{"formula": "beta-manganese sulfide", "xc": "r2SCAN", "mean electron effective mass [electron masses]": 1.20}